DFT results

Calculations on epsilon-titanium hydride (space group I4/mmm, tetragonal) (shear strain of +3.38% between the [001] and [110] directions) with DFT (PBEsol) yield a lowest q = 0 optical phonon frequency ν_opt (minus sign if imaginary) of 1124 1/cm, a λe-ph of 0.243 and an electronic mean free path ℓ at room temperature of 7.818 nm.
With r2SCAN+rVV10, we obtain for Li2CaGe2 (space group R-3m, rhombohedral) a mean atomic volume of 19.9 A^3/atom.
With DFT (r2SCAN), we obtain for U5ON3 (space group P3m1, trigonal) an E_f of -1.54 eV per atom.
Calculations on trinickel silicide (Ni3Si) (space group P63/mmc, hexagonal) with the RPA on formation and cohesion (on PBEsol's orbitals) yield a RPA formation energy of -0.34 eV per atom. Experiment gives Ni3Si (Pm-3m) a formation enthalpy of -35.5 kcal/mol (298 K).
Calculations on SrLaSn2As (space group P21/m, monoclinic) with r2SCAN+rVV10 yield a mean atomic volume of 31.2 A^3/atom.
With hybrid DFT (HSE06), we obtain for TlLuF6 (space group P-6m2, hexagonal) a calculated direct band gap of 4.15 eV.
With DFT (r2SCAN), we obtain for Mn3FeB4 (space group Pm, monoclinic) a largest atomic magnetic moment of 2.26 μB, a μ0M of 1.45 T, a magnitude of the spin polarisation P at the Fermi energy of 7 % and a ferromagnetic stabilization energy relative to the lowest competing magnetic order of 100 meV per magnetic atom.
With VASP (PBEsol with hybrid band edges), we obtain for Si grown at 600 °C and doped with Ga to 10^20.12 cm⁻³ a log10 of the hole concentration in cm⁻³ of 20.10, a decimal logarithm of the solubility in atoms per cubic centimetre of 18.55 and a dopant supersaturation of 0.568 eV.
With DFT (r2SCAN), we obtain for La3Ir9Ge4Si2 (space group P-62m) an E_f of -0.82 eV per atom.
With DFT (PBE), we obtain for TlLuSI2 (space group Pnma, orthorhombic) a net spin moment of 0.00 μB per atom.
With PW91, we obtain for the (0 1 0) surface of ZrWSi (space group Ima2, orthorhombic) (film thickness 9.4 Å) (remark: doubtful: it includes the strain energy of another functional's geometry) an E_surf of 2.73 J m-2.
Calculations on CdSnSSe (space group R3m, rhombohedral) with DFT (PBEsol) yield an E_f of -0.46 eV per atom.
With DFT (PBEsol), we obtain for GaBP2 (space group P3m1, trigonal) (+1.2% (0001) biaxial strain) a calculated smallest direct gap of 0.884 eV.
With r2SCAN+U, we obtain for Na2ZnNi3O8 (space group C2/m, monoclinic) a crystal density of 4.46 g/cm3 and an energy above the convex hull of competing phases of 62 meV per atom.
With DFT (PBEsol), we obtain for MgCdHg4Se6 (space group C2, monoclinic) (1/1 superlattice) an electron band mass of 0.56 m_0.
With the Wannier-Mott model (on r2SCAN's masses and permittivity), we obtain for monoclinic copper germanium sulfide a Wannier exciton Bohr radius aX of 52.6 Å and an exciton binding energy in the hydrogenic Wannier model of 0.013 eV.